{"compound": "Hg3Zn3Se3Te2S", "space_group": "P31m, no. 157", "method": "PET-OMAD-S (machine-learned potential)", "unit cell volume (12 atoms) [Å³]": 319.4}
{"compound": "Mo", "space_group": "Im-3m", "method": "PET-OMAD-S (machine-learned potential)", "cell volume V (2 atoms) [Å³]": 30.66}
{"compound": "CdZn2HgS3Se", "space_group": "P1, no. 1", "method": "Stillinger-Weber (force field)", "cell volume (16 atoms) [Å³]": 368.0, "volume per atom [Å³]": 23.00}
{"compound": "Cu(O2)F", "space_group": "C2221, no. 20", "method": "r²SCAN+rVV10", "volume of the conventional unit cell [Å³]": 163.4, "number of formula units Z": 4}